First-principles data

## Ba3Ge6O9N4 (space group P3)
r²SCAN results
distance to the convex hull: 1 meV/atom
cohesive energy of the solid: 5.13 eV per atom
ρ: 5.07 g/cm³

## monoclinic Cs2NbF6 (space group No. 12)
r²SCAN results
distance to the convex hull: 0.0 meV/atom
cohesive energy of the solid: 4.73 eV per atom
ρ: 4.53 g/cm³

## cubic Ag3TaTe4 (space group No. 215)
HSE06 + spin-orbit coupling results
relaxation-time-normalized electrical conductivity of the undoped crystal at 900 K: 0.00021 ×10¹⁸ per Ω m s

## tetragonal Fe2ZnAl (space group No. 119), (100) surface plane, 5.4 Å thick layer
HSE06 results
remark: doubtful
electron spin polarization in an energy window around E_F: 24.58 %

## trigonal Mg3O2 (space group No. 156)
r²SCAN results
volume per atom: 15 Å^3/atom

## HfFe2Al10 (space group Cmcm)
r²SCAN results
remark: metallic, and in good metals electrons carry most of the heat
B/G ratio: 1.62
longitudinal sound velocity v_L: 6.94 km s⁻¹
S-wave velocity V_S: 4.03 km s⁻¹
average sound velocity: 4.48 km s⁻¹
Debye temperature θ_D: 544 K
minimum lattice thermal conductivity: 1.4 W m⁻¹ K⁻¹

## Y3ONS2 (space group C2/m)
r²SCAN results
E(VB) − E(VB−1): 0.05 eV

## Ba2CaIn2O6 (space group I4/mmm)
r²SCAN results
principal EFG component V_zz at the Ba site: -7.10 ×10²¹ V/m²
η_Q(Ba): 0.00
Ba NQCC (absolute value): 40.5 MHz
frequency of the uppermost Ba NQR line: 20.3 MHz
principal EFG component V_zz at the Ca site: -0.29 ×10²¹ V/m²
η_Q(Ca): 0.00